trigonal LaSiBr (P-3m1) by r2SCAN+D4 → unit-cell volume 167.3 Å³, number of formula units Z 2, volume per atom 27.88 Å³
tetragonal RuK₂O₂Cl₄ (I4/mmm) by r²SCAN → unit-cell volume (18 atoms) 424.4 Å³
tetragonal Re₃Ta₅ (P4/mmm) by r²SCAN → unit-cell volume 132.9 Å³, number of atoms in the cell 8
monoclinic LiNaHSiB₃O₈ (P2₁/c) by r²SCAN → unit-cell volume (Z = 4) 590.4 Å³